* MgSnO₃ (C2/m): rigid-ion Morse (force field) unit cell volume (Z = 4) 246.0 Å³, volume per atom 12.30 Å³
* PbZn₆S₇ (R3m): PET-OMat-S (machine-learned potential) unit cell volume (hexagonal axes, 42 atoms) 919.2 Å³
* Mg2GeO4 (Fd-3m): MACE-MPA-0 (machine-learned potential) unit cell volume (56 atoms) 587.8 Å³
* Cs2WBr6 (Fm-3m): r2SCAN unit cell volume 1248 Å³, number of atoms in the cell 36
* Be₇Se₂Br₁₀ (P1): PBE unit cell volume 511.7 Å³, number of atoms in the cell 19
* Cd₃BiBr₂Cl (Pm): PBEsol unit cell volume (Z = 1) 264.3 Å³, volume per atom 37.75 Å³
* VOF (Cm): r²SCAN+U unit cell volume 263.8 Å³, number of formula units Z 8
* HfNb₂Mo (Immm): MACE-MPA-0 (machine-learned potential) unit cell volume 146.8 Å³, number of formula units Z 2, volume per atom 18.34 Å³
* ZrSc₃B₂C₄ (Amm2): PBEsol unit cell volume 231.5 Å³, number of formula units Z 2, volume per atom 11.58 Å³
* Sn5GeSi3C (Cm): optB88-vdW unit cell volume 520.4 Å³, number of formula units Z 2, volume per atom 26.02 Å³
* ZrGeTe (P4/nmm): PBEsol unit cell volume 126.3 Å³, number of atoms in the cell 6
* Ti₂FeNi₉ (P4/mmm): EAM (force field) unit cell volume 141.7 Å³, number of formula units Z 1
* Sc5Si6 (Cmmm): r2SCAN unit cell volume 390.7 Å³, number of atoms in the cell 22, volume per atom 17.76 Å³
* Na₄Pu₃WN₈ (C2/m): r2SCAN unit cell volume (Z = 2) 439.7 Å³
* GeSb₂S₂Te₂ (R3m): rVV10 unit cell volume (hexagonal axes) 586.6 Å³, number of formula units Z 3
* GaAlN2 (R-3m): r2SCAN unit cell volume (hexagonal axes) 105.9 Å³, number of formula units Z 3